LaCu2Pt3 (Cmmm)
functional: DFT-PBEsol
unit-cell volume (Z = 2): 203.6 Å³

Ge2HfTiO6 (Pmm2)
functional: DFT-PBE
volume of the unit cell (10 atoms): 135.1 Å³

Zr2PdNiCu2In2 (P-4m2)
functional: DFT-PBEsol
unit cell volume: 129.0 Å³
number of formula units Z: 1
volume per atom: 16.12 Å³

Na2AgSb (Cmcm)
functional: DFT (r2SCAN)
unit cell volume (16 atoms): 419.5 Å³

Tl2MnGeTe4 (I-42m)
functional: r²SCAN+rVV10
conventional cell volume: 498.1 Å³
number of formula units Z: 2
volume per atom: 31.13 Å³

RuO2 (P42/mnm)
functional: DFT-PBEsol
volume of the conventional unit cell (6 atoms): 61.72 Å³

Ba3SiAlSn2 (Imm2)
functional: DFT (r2SCAN)
unit cell volume (Z = 2): 485.0 Å³
volume per atom: 34.64 Å³

Sc3In2YN6 (P2/m)
functional: PET-OMAD-S (machine-learned potential)
cell volume (Z = 1): 146.3 Å³

Cs3TeO3F3 (R3)
functional: GAM
unit cell volume (hexagonal axes, 30 atoms): 678.2 Å³
volume per atom: 22.61 Å³

SbLaO3 (R3m)
functional: DFT (r2SCAN)
conventional cell volume (hexagonal axes): 308.9 Å³
number of formula units Z: 3

InGa5Al2P6Sb2 (Fmm2)
functional: GFN1-xTB (tight binding)
volume of the unit cell: 1517 Å³
number of atoms in the cell: 64
volume per atom: 23.70 Å³

Zr3O2 (Cm)
functional: DFT (r2SCAN)
volume of the conventional unit cell (140 atoms): 2059 Å³

CsGa5S8 (C2/m)
functional: DFT-PBEsol
volume of the unit cell: 606.1 Å³
number of formula units Z: 2
volume per atom: 21.65 Å³

Sr2Mg2HfScPt4 (C222)
functional: optPBE-vdW
unit cell volume (Z = 2): 458.5 Å³
volume per atom: 22.93 Å³

BaSrPt2Ga3 (Cm)
functional: DFT-PBEsol
cell volume: 310.5 Å³
number of formula units Z: 2

ScHO2 (Cmc2_1)
functional: rev-vdW-DF2
cell volume V (Z = 4): 169.3 Å³